Ba3CaSn2Bi2 (Fmmm) / PBEsol / atomic volume 34.0 Å^3/atom
Nb2AcRb3O8 (P-3m1, No. 164) / r²SCAN / splitting of the top two valence bands 0.00 eV
GaCa3Na3P4 (P63mc, No. 186) / r²SCAN / electron Fröhlich parameter αe 0.945 / electron polaron stabilization energy 34 meV / polaron mass for electrons 0.43 m₀ / Fröhlich α (holes) 1.17 / binding energy E_pol of a hole polaron 42 meV / m* (hole polaron) 0.58 m₀
Ag3SF (C2/m, No. 12) / r²SCAN / B0 44 GPa